First-principles data

We ran r²SCAN+rVV10 on CsCdCmTe3 [Cmcm] and found that its occupied Cm 5f band center relative to the VBM is -3.16 eV, its Te 5s orbital occupancy per atom is 1.8, its centroid of the occupied Te 5s PDOS (E_VBM = 0) is -10.34 eV, its Te 5p orbital occupancy per atom is 4.8 and its centroid of the occupied Te 5p PDOS (E_VBM = 0) is -1.68 eV.

We ran r²SCAN+rVV10 on CsBiCuCl5 [C2/c] and found that its centroid of the occupied Cu 3d PDOS (E_VBM = 0) is -0.53 eV, its Cl 3p orbital occupancy per atom is 5.5 and its centroid of the occupied Cl 3p PDOS (E_VBM = 0) is -3.64 eV.

When Sc2H2BrCl3 [P3m1] is calculated with r²SCAN+rVV10, the centroid of the occupied Cl 3p PDOS (E_VBM = 0) is -2.99 eV.

When BaHgSiSe4 [Ama2] is calculated with r²SCAN+rVV10, the centroid of the occupied Se 4p PDOS (E_VBM = 0) is -2.09 eV.

When RbSm2CuS4 [Cmcm] is calculated with r²SCAN, the centroid of the occupied S 3p PDOS (E_VBM = 0) is -2.80 eV.

When Ba2GeS4 [Pnma] is calculated with r²SCAN+rVV10, the centroid of the occupied S 3p PDOS (E_VBM = 0) is -1.72 eV.

When KLaTe4 [P4/nbm] is calculated with r²SCAN+rVV10, the centroid of the occupied Te 5s PDOS (E_VBM = 0) is -11.04 eV, the Te 5p orbital occupancy per atom is 4.4 and the centroid of the occupied Te 5p PDOS (E_VBM = 0) is -2.58 eV.

When Cs2TlBiCl6 [P21/c] is calculated with r²SCAN+rVV10, the centroid of the occupied Bi 6s PDOS (E_VBM = 0) is -9.75 eV, the Bi 6p orbital occupancy per atom is 1.8, the Cl 3p orbital occupancy per atom is 5.6 and the centroid of the occupied Cl 3p PDOS (E_VBM = 0) is -2.55 eV.

We ran r²SCAN+U+rVV10 on K2InVI6 [R3] and found that its centroid of the occupied V 3d PDOS (E_VBM = 0) is -1.37 eV, its I 5p orbital occupancy per atom is 5.5 and its centroid of the occupied I 5p PDOS (E_VBM = 0) is -2.48 eV.